Simulation summary

Crystal & Space group & System & experimental value & Functional & Remark & Result \\
\hline
SrCaCo$_{8}$Sn$_{4}$ & I422 & - & - & r²SCAN & - & crystal density 7.243 g cm⁻³; nearest-neighbor distance averaged over all atoms 2.577 Å; a-axis lattice constant 8.078 Å; c-axis length 7.546 Å; Co-site bond length averaged over the 11 nearest neighbours 2.771 Å \\
C4H6FO6Tb & C2/m & - & - & r²SCAN+rVV10 & - & crystal density 3.21 g cm⁻³ \\
FePt$_{2}$Sn$_{4}$ & R-3m & - & - & r²SCAN & - & crystal density 10.4 g cm⁻³ \\
Sc3Fe3BeSi2 & P-62m & - & - & r²SCAN & - & crystal density 4.46 g cm⁻³; cohesive energy 4.79 eV per atom; density of states at the Fermi level 0.399 per eV per atom \\
K$_{2}$TiS$_{3}$ & C2/c & - & - & r²SCAN & - & crystal density 2.32 g cm⁻³; energy relative to competing phases -34 meV atom⁻¹; cohesive energy 4.13 eV per atom \\
Sb$_{2}$TeSe$_{2}$ & R-3m & no spin & - & r²SCAN+rVV10 & - & crystal density 6.04 g cm⁻³; cohesive energy 2.93 eV per atom \\
KLiAgSbSe$_{2}$S$_{2}$ & C2 & - & - & r²SCAN+rVV10 & - & crystal density 4.03 g cm⁻³; energy relative to competing phases 31 meV atom⁻¹; cohesive energy 3.22 eV per atom \\
ZrPd$_{2}$Zn & I4/mmm & - & - & r²SCAN & - & crystal density 9.561 g cm⁻³; nearest-neighbor distance averaged over all atoms 2.809 Å; a-axis lattice constant 4.070 Å; c-axis length 7.748 Å; Zn-site bond length averaged over the 12 nearest neighbours 2.832 Å \\
pyrite ferrous disulfide & - & - & density 5.0116 g/cm³ (pyrite, 300 K), cohesive energy 1152.1 kJ/mol (298 K) & r²SCAN & - & crystal density 5.05 g cm⁻³; energy relative to competing phases 11 meV atom⁻¹; cohesive energy 4.03 eV per atom \\
Li$_{2}$Ni$_{3}$O$_{5}$ & C2/m & - & - & r²SCAN+U & - & crystal density 5.33 g cm⁻³; energy relative to competing phases 30 meV atom⁻¹; density of states at the Fermi level 0.19 per eV per atom \\
Ra3GaN3 & Pnma & - & - & r²SCAN & - & crystal density 7.46 g cm⁻³; energy relative to competing phases 42 meV atom⁻¹; cohesive energy 3.57 eV per atom \\
ZrV$_{2}$O$_{5}$ & C2/c & - & - & r²SCAN+U & - & crystal density 5.10 g cm⁻³; energy relative to competing phases 61 meV atom⁻¹ \\
Sr2CuN & Cmcm & - & - & r²SCAN & - & crystal density 4.54 g cm⁻³ \\
FePtMn$_{2}$Co$_{2}$Ni$_{2}$ & Amm2 & 1 + 1 superlattice & - & GGA-PBEsol & - & crystal density 10.84 g cm⁻³; nearest-neighbor distance averaged over all atoms 2.461 Å; a-axis lattice constant 4.147 Å; lattice parameter b 5.098 Å; c-axis length 8.638 Å; mean separation ⟨d⟩ between nickel and its 12 closest neighbors 2.526 Å \\
C10H5Cl4NS2 & P21 & - & - & r²SCAN+rVV10 & - & crystal density 1.81 g cm⁻³ \\
hcp yttrium & P6$_{3}$/mmc & - & density 4.472 g/cm³ (hcp), a = 3.65, c = 5.73 Å (293 K) & r²SCAN & - & crystal density 4.418 g cm⁻³; nearest-neighbor distance averaged over all atoms 3.552 Å; a-axis lattice constant 3.683 Å; c-axis length 5.690 Å; Y-site bond length averaged over the 4 nearest neighbours 3.552 Å \\
Sr$_{7}$Al$_{3}$N$_{2}$ & Cmmm & - & - & r²SCAN & - & crystal density 3.42 g cm⁻³ \\
Ti$_{5}$CN$_{3}$ & P1 & - & - & r²SCAN & - & crystal density 5.08 g cm⁻³; energy relative to competing phases 15 meV atom⁻¹; cohesive energy 6.66 eV per atom; density of states at the Fermi level 0.41 per eV per atom \\
amorphous Se$_{0.78}$Sb$_{0.22}$ & - & - & - & r²SCAN+rVV10 & a learned potential made the glass & mass per unit volume 4.804 g cm⁻³; per-atom formation energy -0.0469 eV per atom \\
MgC2O4·2H2O & Fddd & - & - & r²SCAN+rVV10 & - & crystal density 1.95 g cm⁻³ \\
SrRu$_{2}$GeAs & Fmm2 & Fmm2 order & - & r²SCAN & - & crystal density 7.529 g cm⁻³; nearest-neighbor distance averaged over all atoms 2.609 Å; a-axis lattice constant 6.023 Å; lattice parameter b 18.07 Å; c-axis length 10.64 Å \\
AgAl$_{2}$ & Fm-3m & - & - & r²SCAN & - & crystal density 4.86 g cm⁻³; cohesive energy 3.35 eV per atom; density of states at the Fermi level 0.282 per eV per atom \\
AgCd$_{2}$AlS$_{4}$ & Pmn2$_{1}$ & - & - & r²SCAN+rVV10 & - & crystal density 4.40 g cm⁻³; energy relative to competing phases -2 meV atom⁻¹; cohesive energy 3.58 eV per atom \\
Na$_{2}$BaMn(PO$_{4}$)$_{2}$ & P-3m1 & - & - & r²SCAN+U & - & crystal density 3.97 g cm⁻³; energy relative to competing phases 2 meV atom⁻¹ \\
Ta$_{2}$NiO$_{4}$Se$_{2}$ & Cmmm & - & - & r²SCAN+rVV10 & - & crystal density 7.69 g cm⁻³; energy relative to competing phases 93 meV atom⁻¹; cohesive energy 6.35 eV per atom \\
amorphous Al$_{0.7}$B$_{0.3}$O$_{x}$ & - & - & - & r²SCAN+rVV10 & a learned potential made the glass & mass per unit volume 2.845 g cm⁻³; modulus of elasticity in tension 125.457 GPa; average cation CN 4.225; average bond length d$_{avg}$ 1.723 Å; per-atom formation energy -3.005 eV per atom \\
YPt$_{3}$P & I4mm & - & - & r²SCAN & - & crystal density 13.52 g cm⁻³; nearest-neighbor distance averaged over all atoms 2.425 Å; a-axis lattice constant 3.982 Å; c-axis length 10.92 Å; Y-site bond length averaged over the 16 nearest neighbours 3.207 Å \\
BiClF$_{2}$ & Cmcm & - & - & r²SCAN+rVV10 & - & crystal density 6.91 g cm⁻³; energy relative to competing phases 14 meV atom⁻¹; cohesive energy 3.58 eV per atom \\
Fe$_{2}$HfSe$_{4}$ & P2/m & - & - & r²SCAN+rVV10 & - & crystal density 6.95 g cm⁻³; energy relative to competing phases 96 meV atom⁻¹; cohesive energy 4.69 eV per atom \\
NiCoIr$_{2}$O$_{6}$ & Pmn2$_{1}$ & - & - & r²SCAN+U & - & crystal density 9.71 g cm⁻³; energy relative to competing phases 49 meV atom⁻¹; density of states at the Fermi level 0.28 per eV per atom \\
SrSnSiS$_{4}$ & P2$_{1}$/m & - & - & r²SCAN & - & crystal density 3.52 g cm⁻³ \\
BaCoF$_{6}$ & R-3m & - & - & r²SCAN+U & - & crystal density 4.75 g cm⁻³; energy relative to competing phases -88 meV atom⁻¹ \\